Simulation summary

Within r²SCAN, WMoPt2 (Pmm2) is found to have a cell volume V of 60.76 Å³, a number of atoms in the cell of 4 and a volume per atom of 15.19 Å³. C5H10N2O5 (C2/c) was studied in PET-OMAD-S+D3(BJ) (machine-learned potential), where its conventional cell volume equals 742.1 Å³ and its number of atoms in the cell equals 88.